Computed values

r2SCAN+U+rVV10 predicts that C14H26MnO20S2 (P-1) has a volume per atom of 9.2 Å³/atom. r²SCAN gives MgZn3STeSe2 (Pmm2) a volume per atom of 24.1 Å³/atom.